Calculated properties

r2SCAN gives Sr2Zn2O2SeS in P3m1, #156 a powder SHG coefficient of 2.22 pm/V, a maximum SHG coefficient d for parallel pump and harmonic polarizations of 4.46 pm/V and a Miller's delta of 0.048 pm/V.

r²SCAN+U predicts that GaCrGeO6 in P4_2nm, #102 has a principal component of the electric field gradient at the gallium site of 1.95 ×10²¹ V/m², a η_Q(Ga) of 0.14, an absolute value of eQV_zz/h at the gallium nucleus of 8.08 MHz, a highest pure quadrupole resonance frequency of gallium of 4.05 MHz, a principal component of the electric field gradient at the chromium site of 8.00 ×10²¹ V/m² and a η_Q(Cr) of 0.25.

r2SCAN predicts that Ni3Pd2Ga8 in Cmmm, #65 has a per-atom electron population of the occupied Ga(4p) states of 2.1 and an occupied Ga 4p band center relative to the Fermi level of -4.08 eV.

r2SCAN predicts that Ca5MgAu6 in Immm, #71 has a free-carrier plasma energy without interband screening of 5.06 eV, a minimum unscreened ħω_p over polarizations of 4.38 eV, a position of the lowest plasmon resonance of 11.07 eV, a quasi-static Q_LSPR (−ε_1/ε_2) at 633 nm of 1.1, a solar absorptivity of the opaque material of 28 % and a visible light transmittance of a 10 nm film of 46 %.

r2SCAN predicts that SrIrPdGa2 in P4/nmm, #129 has a DOS at E_F with SOC of 0.50 per eV per atom.

r2SCAN predicts that Eu2Pt3Si5 in Ibam has a d ln M/d ln V of 0.02.

PBEsol + SOC gives Mg3Ir in P6_3cm, #185 a λ_ep of 0.22, a share of the total EPC constant due to the three lowest-frequency phonon branches of 18 %, a T_c of 0.00 K, an anisotropic superconducting transition temperature of 0.00 K, a Sommerfeld constant γ including the electron-phonon factor (1 + λ) of 4.2 mJ/(K² mol of formula units) and a total DOS at the Fermi level (both spins) of 0.37 per eV per atom.

r²SCAN+rVV10 predicts that Sn7Te10 in R-3m has a plasma frequency of 2.82 eV, an rms Fermi velocity ⟨v_F²⟩^(1/2) of 4.48 ×10⁵ m/s, a λ × ρ_0 of 30.9 ×10⁻¹⁶ Ω m², a smallest principal plasma frequency of 2.18 eV, a highest plasma frequency ω_p in any direction of 3.09 eV and a resistivity–mean free path product along the best axis of 26.7 ×10⁻¹⁶ Ω m².

r²SCAN + SOC predicts that Sn3TeS8 in R-3m, #166 has a valence-band spin-splitting energy of 0.00 meV, an α (VB spin splitting) of 0.00 eV Å, a spin-splitting energy ΔE (CB) of 0.00 meV and a spin-splitting coefficient α_CB of 0.00 eV Å.

r²SCAN+rVV10 predicts that Co2Se in Cmcm, #63 has an E_exfol of 28.5 meV/Å², an exfoliation energy E_exf of 61 meV/atom, a N(E_F) of the monolayer of 0.69 per eV per atom, a single-layer work function Φ of 5.14 eV and a net magnetic moment of the monolayer of 3.22 μB per formula unit.

LDA predicts that I substituting for Se (site 2 of 2) in ZnIn2S2Se2 in P1 (1 in 10) has a calculated width of the largest electronic gap close to E_F of 0.990 eV and a calculated HOMO-LUMO gap of 0.000 eV.

r²SCAN+rVV10 gives InPSe3S in P1 a phonon cut-off frequency ν_max of 539 cm⁻¹, a highest long-wavelength LO phonon frequency ω_LO of 536 cm⁻¹, an average phonon frequency ⟨ω⟩ of 193 cm⁻¹, a Debye characteristic temperature from the first moment of the phonon spectrum of 370 K, a largest phonon band gap of 106 cm⁻¹ and a vibrational zero-point energy of 35.9 meV/atom.